{"formula": "Cs2SeCl2F4", "sg": "I4/mmm", "xc": "r2SCAN+rVV10", "volume per atom [Å³/atom]": 22.4}
{"formula": "Th3Ni3Sn4", "sg": "I-43d", "xc": "r2SCAN", "volume per atom [Å³/atom]": 22.5}